First-principles data

We ran DFT-LDA on Mo2Mn (I4/mmm) (remark: not the ground state) and found that its volume of the conventional unit cell (6 atoms) is 81.11 Å³. We ran r2SCAN meta-GGA on MgPtAl4 (Cmcm) and found that its volume of the conventional unit cell (24 atoms) is 422.6 Å³. We ran DFT (PBE) on LaPtI (Pnma) and found that its volume of the conventional unit cell (Z = 4) is 355.0 Å³. We ran DFT (PBEsol) on Zn3CdTe4 (P-43m) and found that its volume of the conventional unit cell is 233.9 Å³ and its number of formula units Z is 1. When Tl2Zr8Te9 (R3m) is calculated with r2SCAN+rVV10, the volume of the conventional unit cell (hexagonal axes, Z = 3) is 1450 Å³. When CsSrF3 (P4/mbm) is calculated with r2SCAN meta-GGA, the volume of the conventional unit cell is 214.6 Å³ and the number of formula units Z is 2. When TiNbSi2As2 (P4mm) is calculated with HSE06 hybrid DFT, the volume of the conventional unit cell (Z = 1) is 93.98 Å³. We ran PET-OMat-S (machine-learned potential) on Sc4RhCu2In (R-3m) and found that its volume of the conventional unit cell (hexagonal axes, 24 atoms) is 445.0 Å³. We ran r2SCAN meta-GGA on Sr3EuO4 (C2/m) and found that its volume of the conventional unit cell is 271.0 Å³ and its number of atoms in the cell is 16. When Sr6Bi3P (P21/c) is calculated with r2SCAN+rVV10, the volume of the conventional unit cell (Z = 2) is 797.0 Å³. When YAl2N3 (Cm) is calculated with DFT (PBE), the volume of the conventional unit cell (24 atoms) is 312.0 Å³. When ScNi2Pt3 (Cmmm) is calculated with DFT (PBEsol), the volume of the conventional unit cell is 181.8 Å³ and the number of atoms in the cell is 12. We ran HSE06 hybrid DFT on BSiSbN4 (R3) and found that its volume of the conventional unit cell (hexagonal axes) is 304.3 Å³ and its number of atoms in the cell is 21. When Ag2GeSTe2 (Cmc21) is calculated with r2SCAN meta-GGA, the volume of the conventional unit cell is 671.0 Å³ and the number of formula units Z is 4. When HgO (P63mc) is calculated with DFT-LDA (remark: doubtful), the volume of the conventional unit cell (4 atoms) is 64.76 Å³ and the volume per atom is 16.19 Å³. We ran HSE06 hybrid DFT on HfIrFeB2 (I-4m2) and found that its volume of the conventional unit cell is 113.1 Å³, its number of atoms in the cell is 10 and its volume per atom is 11.31 Å³.